Crystal & Symmetry & Theory & Result \\
\hline
Tm2Ni2In & Cmmm & r2SCAN & electrons per atom (filled shells, In 5p) 2.3; band centre from the Fermi level (filled shells, In 5p) -2.26 eV \\
Th2Ta6O19 & P63/mcm & r2SCAN & electrons per atom (filled shells, Th 6d) 1.3; band centre from the valence band top (filled shells, Th 6d) -2.95 eV; electrons per atom (filled shells, Th 5f) 0.7; band centre from the valence band top (filled shells, Th 5f) -1.66 eV; electrons per atom (filled shells, Ta 5d) 2.3; band centre from the valence band top (filled shells, Ta 5d) -3.64 eV \\
α-Co$_{2}$P$_{2}$O$_{7}$ & P2$_{1}$/c & r2SCAN+U & electrons per atom (filled shells, Co 3d) 7.2; band centre from the valence band top (filled shells, Co 3d) -2.47 eV; electrons per atom (filled shells, P 3p) 1.1; band centre from the valence band top (filled shells, P 3p) -6.24 eV; electrons per atom (filled shells, O 2p) 5.1; band centre from the valence band top (filled shells, O 2p) -3.85 eV \\
SnRhBaGe & P4/nmm & r2SCAN & electrons per atom (filled shells, Ba 5p) 6.0; band centre from the Fermi level (filled shells, Ba 5p) -13.99 eV; electrons per atom (filled shells, Rh 4d) 8.4; band centre from the Fermi level (filled shells, Rh 4d) -2.84 eV; electrons per atom (filled shells, Sn 5s) 1.5; band centre from the Fermi level (filled shells, Sn 5s) -7.02 eV \\
TcCs$_{5}$O$_{4}$F$_{2}$ & Amm2 & r2SCAN+rVV10 & electrons per atom (filled shells, F 2p) 5.8; band centre from the valence band top (filled shells, F 2p) -4.75 eV \\
Rh$_{7}$Zr$_{4}$Ge$_{6}$ & Im$\bar{3}$m & r2SCAN & electrons per atom (filled shells, Ge 4p) 2.9; band centre from the Fermi level (filled shells, Ge 4p) -4.04 eV \\
K3GaSb2 & Ibam & r2SCAN+rVV10 & electrons per atom (filled shells, K 3p) 6.0; band centre from the valence band top (filled shells, K 3p) -14.74 eV; electrons per atom (filled shells, Ga 4s) 1.2; band centre from the valence band top (filled shells, Ga 4s) -6.08 eV; electrons per atom (filled shells, Ga 4p) 2.1; electrons per atom (filled shells, Sb 5s) 1.6 \\
In$_{3}$CoY$_{3}$Si$_{2}$ & P$\bar{6}$2m & r2SCAN & electrons per atom (filled shells, Y 4d) 2.2; band centre from the Fermi level (filled shells, Y 4d) -2.53 eV; electrons per atom (filled shells, Co 3d) 7.9; band centre from the Fermi level (filled shells, Co 3d) -1.73 eV; electrons per atom (filled shells, In 5s) 1.0; band centre from the Fermi level (filled shells, In 5s) -6.45 eV \\
Al$_{16}$Ru$_{7}$Zr$_{6}$ & Fm$\bar{3}$m & r2SCAN & electrons per atom (filled shells, Zr 4d) 3.0; band centre from the Fermi level (filled shells, Zr 4d) -1.98 eV; electrons per atom (filled shells, Ru 4d) 7.6; band centre from the Fermi level (filled shells, Ru 4d) -2.51 eV; electrons per atom (filled shells, Al 3p) 2.1; band centre from the Fermi level (filled shells, Al 3p) -3.55 eV \\
Mn3Sb4(N2H4)2(OH)2S8 & P-1 & r2SCAN+rVV10 & electrons per atom (filled shells, O 2p) 5.2; band centre from the valence band top (filled shells, O 2p) -5.21 eV; electrons per atom (filled shells, N 2p) 3.8; band centre from the valence band top (filled shells, N 2p) -6.97 eV; electrons per atom (filled shells, H 1s) 0.4; band centre from the valence band top (filled shells, H 1s) -7.98 eV \\
PbInPuBr6 & P-31c & r2SCAN+U & electrons per atom (filled shells, Pb 6s) 2.0; band centre from the valence band top (filled shells, Pb 6s) -7.02 eV; electrons per atom (filled shells, Pb 6p) 1.3; electrons per atom (filled shells, In 5s) 1.9; band centre from the valence band top (filled shells, In 5s) -2.38 eV; electrons per atom (filled shells, In 5p) 0.7 \\
Zn$_{3}$Co$_{2}$Y$_{4}$ & P2/m & r2SCAN & electrons per atom (filled shells, Y 4d) 2.5; band centre from the Fermi level (filled shells, Y 4d) -1.79 eV; electrons per atom (filled shells, Co 3d) 7.9; band centre from the Fermi level (filled shells, Co 3d) -1.92 eV; electrons per atom (filled shells, Zn 3d) 9.9; band centre from the Fermi level (filled shells, Zn 3d) -7.12 eV \\
CrMoW & I4mm & r2SCAN & electrons per atom (filled shells, W 5d) 4.9; band centre from the Fermi level (filled shells, W 5d) -3.00 eV; electrons per atom (filled shells, Mo 4d) 5.2; band centre from the Fermi level (filled shells, Mo 4d) -2.93 eV; electrons per atom (filled shells, Cr 3d) 5.1; band centre from the Fermi level (filled shells, Cr 3d) -2.29 eV \\
GeO$_{2}$ & Pna2$_{1}$ & r2SCAN & electrons per atom (filled shells, Ge 4s) 0.5; band centre from the valence band top (filled shells, Ge 4s) -7.05 eV; electrons per atom (filled shells, Ge 4p) 0.9; band centre from the valence band top (filled shells, Ge 4p) -3.60 eV; electrons per atom (filled shells, O 2p) 5.0; band centre from the valence band top (filled shells, O 2p) -1.79 eV \\
Pd$_{6}$ZrMg & P4/mmm & r2SCAN & electrons per atom (filled shells, Zr 4d) 2.8; band centre from the Fermi level (filled shells, Zr 4d) -2.97 eV; electrons per atom (filled shells, Pd 4d) 9.4; band centre from the Fermi level (filled shells, Pd 4d) -2.70 eV \\
K3NaBr4 & Cmmm & r2SCAN+rVV10 & electrons per atom (filled shells, K 3p) 6.0; band centre from the valence band top (filled shells, K 3p) -11.42 eV; electrons per atom (filled shells, Br 4p) 5.8; band centre from the valence band top (filled shells, Br 4p) -0.58 eV \\
NbHf$_{2}$ScN$_{4}$ & P2/m & r2SCAN & electrons per atom (filled shells, N 2p) 4.2; band centre from the Fermi level (filled shells, N 2p) -5.54 eV \\
Na3YbTa4O12 & Pm & r2SCAN & electrons per atom (filled shells, Yb 5d) 0.8; band centre from the Fermi level (filled shells, Yb 5d) -6.63 eV; electrons per atom (filled shells, Yb 4f) 13.7; band centre from the Fermi level (filled shells, Yb 4f) -0.40 eV; electrons per atom (filled shells, Ta 5d) 2.5; band centre from the Fermi level (filled shells, Ta 5d) -7.10 eV \\
Cu$_{2}$MgP$_{2}$ & P$\bar{3}$m1 & r2SCAN & electrons per atom (filled shells, Cu 3d) 9.7; band centre from the Fermi level (filled shells, Cu 3d) -3.34 eV; electrons per atom (filled shells, P 3p) 4.4; band centre from the Fermi level (filled shells, P 3p) -3.35 eV \\
CaPt2Ge & Cmcm & r2SCAN & electrons per atom (filled shells, Pt 5d) 9.2; band centre from the Fermi level (filled shells, Pt 5d) -3.15 eV; electrons per atom (filled shells, Ge 4s) 1.6; band centre from the Fermi level (filled shells, Ge 4s) -9.08 eV; electrons per atom (filled shells, Ge 4p) 3.0; band centre from the Fermi level (filled shells, Ge 4p) -4.14 eV \\
Ti3PdPt2 & Cmmm & r2SCAN & electrons per atom (filled shells, Ti 3d) 2.8; band centre from the Fermi level (filled shells, Ti 3d) -2.05 eV; electrons per atom (filled shells, Pd 4d) 9.2; band centre from the Fermi level (filled shells, Pd 4d) -3.94 eV; electrons per atom (filled shells, Pt 5d) 8.9; band centre from the Fermi level (filled shells, Pt 5d) -4.15 eV \\
CuMn5(PO4)6 & P1 & r2SCAN+U & electrons per atom (filled shells, O 2p) 5.0; band centre from the valence band top (filled shells, O 2p) -3.75 eV \\
ZnAg$_{3}$Mg$_{2}$ & Cmmm & r2SCAN & electrons per atom (filled shells, Ag 4d) 9.9; band centre from the Fermi level (filled shells, Ag 4d) -5.39 eV; electrons per atom (filled shells, Zn 3d) 10; band centre from the Fermi level (filled shells, Zn 3d) -7.71 eV \\
Ru$_{6}$V$_{5}$Ge & P2/m & r2SCAN & electrons per atom (filled shells, V 3d) 3.8; band centre from the Fermi level (filled shells, V 3d) -2.63 eV; electrons per atom (filled shells, Ru 4d) 7.4; band centre from the Fermi level (filled shells, Ru 4d) -3.28 eV; electrons per atom (filled shells, Ge 4s) 1.3; band centre from the Fermi level (filled shells, Ge 4s) -10.29 eV \\